crystal	space group	functional	cohesive energy per atom with spin-orbit coupling (SOC) [eV per atom]
ordered Ta₀.₂₅Nb₀.₇₅VO₅	Pm	r2SCAN meta-GGA	6.39
KCuHfS₃	Cmcm	r2SCAN meta-GGA	4.74
Mn₂HfS₄	P4₁22	r2SCAN meta-GGA	4.85
Li₁₆Ta₂ON₈	R-3	r2SCAN meta-GGA	4.07